Task: estimate the r2SCAN result for MgPd2Au2 (C2/m).
Answer: states at the Fermi level per eV per atom of its element (Pd 4d) 0.27 and states at the Fermi level per eV per atom of its element (Au 5d) 0.080

Q: What does r2SCAN give for BaCaRu₂Si₂ (P4mm)?
A: The states at the Fermi level per eV per atom of its element (Ba 5d) is 0.71, the states at the Fermi level per eV per atom of its element (Ca 3d) is 0.24, the states at the Fermi level per eV per atom of its element (Ru 4d) is 0.49 and the states at the Fermi level per eV per atom of its element (Si 3p) is 0.29.

Q: What does r2SCAN give for VMoGaC (P6₃mc)?
A: The states at the Fermi level per eV per atom of its element (V 3d) is 0.91, the states at the Fermi level per eV per atom of its element (Mo 4d) is 0.62, the states at the Fermi level per eV per atom of its element (Ga 4s) is 0.020, the states at the Fermi level per eV per atom of its element (Ga 4p) is 0.097 and the states at the Fermi level per eV per atom of its element (C 2p) is 0.046.

Q: What does r2SCAN give for SrZnGa₂Al (I4̄m2)?
A: The states at the Fermi level per eV per atom of its element (Sr 4d) is 0.30, the states at the Fermi level per eV per atom of its element (Zn 3d) is 0.010, the states at the Fermi level per eV per atom of its element (Ga 4s) is 0.015, the states at the Fermi level per eV per atom of its element (Ga 4p) is 0.27 and the states at the Fermi level per eV per atom of its element (Al 3p) is 0.13.

Task: estimate the r2SCAN result for Ce₂ONSe (P3m1).
Answer: states at the Fermi level per eV per atom of its element (Ce 5d) 0.054, states at the Fermi level per eV per atom of its element (Ce 4f) 2.38, states at the Fermi level per eV per atom of its element (O 2p) 0.015, states at the Fermi level per eV per atom of its element (N 2p) 0.030 and states at the Fermi level per eV per atom of its element (Se 4p) 0.024

Q: What does r2SCAN give for ScZrW₄ (F4̄3m)?
A: The states at the Fermi level per eV per atom of its element (Sc 3d) is 0.62, the states at the Fermi level per eV per atom of its element (Zr 4d) is 0.81 and the states at the Fermi level per eV per atom of its element (W 5d) is 0.40.

Task: estimate the r2SCAN result for CaPtAuAl5 (Imm2).
Answer: states at the Fermi level per eV per atom of its element (Ca 3d) 0.19, states at the Fermi level per eV per atom of its element (Pt 5d) 0.15, states at the Fermi level per eV per atom of its element (Au 5d) 0.061 and states at the Fermi level per eV per atom of its element (Al 3p) 0.22

Task: estimate the r2SCAN result for Sr₂MgAg₄Zn₃ (P4̄m2).
Answer: states at the Fermi level per eV per atom of its element (Sr 4d) 0.71, states at the Fermi level per eV per atom of its element (Ag 4d) 0.033 and states at the Fermi level per eV per atom of its element (Zn 3d) 0.005

Task: estimate the r2SCAN result for Y₃TiPd₁₂ (P4/mmm).
Answer: states at the Fermi level per eV per atom of its element (Y 4d) 0.31, states at the Fermi level per eV per atom of its element (Ti 3d) 0.71 and states at the Fermi level per eV per atom of its element (Pd 4d) 0.13

Task: estimate the r2SCAN result for La₂NiAg₃ (Pmm2).
Answer: states at the Fermi level per eV per atom of its element (La 5d) 1.21, states at the Fermi level per eV per atom of its element (La 4f) 0.12, states at the Fermi level per eV per atom of its element (Ni 3d) 0.43 and states at the Fermi level per eV per atom of its element (Ag 4d) 0.044

Task: estimate the r²SCAN+rVV10 result for Cs₂CuAmBr₆ (Fm3̄m).
Answer: states at the Fermi level per eV per atom of its element (Cu 3d) 0.78, states at the Fermi level per eV per atom of its element (Am 6d) 0.023, states at the Fermi level per eV per atom of its element (Am 5f) 2.34 and states at the Fermi level per eV per atom of its element (Br 4p) 0.13

Task: estimate the r2SCAN result for CaPtAgGa2 (P4/nmm).
Answer: states at the Fermi level per eV per atom of its element (Ca 3d) 0.45, states at the Fermi level per eV per atom of its element (Pt 5d) 0.28, states at the Fermi level per eV per atom of its element (Ag 4d) 0.074, states at the Fermi level per eV per atom of its element (Ga 4s) 0.054 and states at the Fermi level per eV per atom of its element (Ga 4p) 0.62

Task: estimate the r²SCAN+rVV10 result for Rb₄Pt₂AsP (Amm2).
Answer: states at the Fermi level per eV per atom of its element (Pt 5d) 0.28, states at the Fermi level per eV per atom of its element (As 4s) 0.001, states at the Fermi level per eV per atom of its element (As 4p) 0.43 and states at the Fermi level per eV per atom of its element (P 3p) 0.30

Q: What does r2SCAN give for Zr₃NiSi₂ (Pnma)?
A: The states at the Fermi level per eV per atom of its element (Zr 4d) is 0.87, the states at the Fermi level per eV per atom of its element (Ni 3d) is 0.73 and the states at the Fermi level per eV per atom of its element (Si 3p) is 0.16.

Task: estimate the r2SCAN result for Ba₂Sr₃Al₆ (P6̄m2).
Answer: states at the Fermi level per eV per atom of its element (Ba 5d) 0.54, states at the Fermi level per eV per atom of its element (Sr 4d) 0.52 and states at the Fermi level per eV per atom of its element (Al 3p) 0.65

Task: estimate the r2SCAN result for Ba₈Pt₄Au (Cm).
Answer: states at the Fermi level per eV per atom of its element (Ba 5d) 0.47, states at the Fermi level per eV per atom of its element (Pt 5d) 0.033 and states at the Fermi level per eV per atom of its element (Au 5d) 0.017

Task: estimate the r2SCAN result for Ba₂Pt₆SiSb (C2/m).
Answer: states at the Fermi level per eV per atom of its element (Ba 5d) 0.20, states at the Fermi level per eV per atom of its element (Pt 5d) 0.26, states at the Fermi level per eV per atom of its element (Si 3p) 0.32, states at the Fermi level per eV per atom of its element (Sb 5s) 0.043 and states at the Fermi level per eV per atom of its element (Sb 5p) 0.47

Task: estimate the r2SCAN result for ZrPdGa (Pnma).
Answer: states at the Fermi level per eV per atom of its element (Zr 4d) 0.65, states at the Fermi level per eV per atom of its element (Pd 4d) 0.13, states at the Fermi level per eV per atom of its element (Ga 4s) 0.016 and states at the Fermi level per eV per atom of its element (Ga 4p) 0.26

Q: What does r2SCAN give for CrCoAl₁₂ (Amm2)?
A: The states at the Fermi level per eV per atom of its element (Cr 3d) is 0.57, the states at the Fermi level per eV per atom of its element (Co 3d) is 0.31 and the states at the Fermi level per eV per atom of its element (Al 3p) is 0.13.

Q: What does r2SCAN give for CaMg₄Cu₂ (Cmmm)?
A: The states at the Fermi level per eV per atom of its element (Ca 3d) is 0.58 and the states at the Fermi level per eV per atom of its element (Cu 3d) is 0.070.

Task: estimate the r2SCAN result for La₂Fe₂Ga₂C (C2/m).
Answer: states at the Fermi level per eV per atom of its element (La 5d) 0.18, states at the Fermi level per eV per atom of its element (La 4f) 0.030, states at the Fermi level per eV per atom of its element (Fe 3d) 0.41, states at the Fermi level per eV per atom of its element (Ga 4s) 0.007, states at the Fermi level per eV per atom of its element (Ga 4p) 0.18 and states at the Fermi level per eV per atom of its element (C 2p) 0.035

Q: What does r2SCAN give for CaYAu₂ (P4/mmm)?
A: The states at the Fermi level per eV per atom of its element (Ca 3d) is 0.52, the states at the Fermi level per eV per atom of its element (Y 4d) is 0.84 and the states at the Fermi level per eV per atom of its element (Au 5d) is 0.080.

Q: What does r2SCAN give for TiFeRuGa (I4̄m2)?
A: The states at the Fermi level per eV per atom of its element (Ti 3d) is 0.16, the states at the Fermi level per eV per atom of its element (Fe 3d) is 0.59, the states at the Fermi level per eV per atom of its element (Ru 4d) is 0.18, the states at the Fermi level per eV per atom of its element (Ga 4s) is 0.004 and the states at the Fermi level per eV per atom of its element (Ga 4p) is 0.049.

Q: What does r²SCAN+rVV10 give for CsInH (R3̄m)?
A: The states at the Fermi level per eV per atom of its element (In 5s) is 0.00, the states at the Fermi level per eV per atom of its element (In 5p) is 0.057 and the states at the Fermi level per eV per atom of its element (H 1s) is 0.00.